First-principles data

Formula; Space group; Case; Theory; Result
monoclinic HoNaP₂O₇; #14; at 300 K; DFT (r2SCAN); "force from third-order IFCs as % of that from second-order IFCs at classical thermal displacements 13; percent of heat-carrying phonon scattering due to four-phonon processes 21; off-diagonal contribution to lattice thermal conductivity in percent 30"
orthorhombic MgBaO₂; #63; at 600 K; DFT (r2SCAN); "force from third-order IFCs as % of that from second-order IFCs at classical thermal displacements 25; percent of heat-carrying phonon scattering due to four-phonon processes 25; off-diagonal contribution to lattice thermal conductivity in percent 13"
pseudobrookite-type TiAl₂O₅; -; at 300 K; DFT (r2SCAN); "force from third-order IFCs as % of that from second-order IFCs at classical thermal displacements 12; percent of heat-carrying phonon scattering due to four-phonon processes 8; off-diagonal contribution to lattice thermal conductivity in percent 7"
rhombohedral NaHF₂; #166; at 300 K; DFT (r2SCAN); force from third-order IFCs as % of that from second-order IFCs at classical thermal displacements 26
tetragonal Pt₄TiHf₂Sb₄; #121; at 300 K; DFT (r2SCAN); "force from third-order IFCs as % of that from second-order IFCs at classical thermal displacements 15; percent of heat-carrying phonon scattering due to four-phonon processes 3; off-diagonal contribution to lattice thermal conductivity in percent 1"
NdZnPO; R-3m; at 300 K; DFT (r2SCAN); "force from third-order IFCs as % of that from second-order IFCs at classical thermal displacements 18; percent of heat-carrying phonon scattering due to four-phonon processes 6; off-diagonal contribution to lattice thermal conductivity in percent 1"
monoclinic Cd₂HgSe₃; #9; at 300 K; r2SCAN+rVV10; "force from third-order IFCs as % of that from second-order IFCs at classical thermal displacements 26; percent of heat-carrying phonon scattering due to four-phonon processes 36"
Rb3FeO3; C2/m; at 300 K; r2SCAN+U; "force from third-order IFCs as % of that from second-order IFCs at classical thermal displacements 22; percent of heat-carrying phonon scattering due to four-phonon processes 16; off-diagonal contribution to lattice thermal conductivity in percent 28"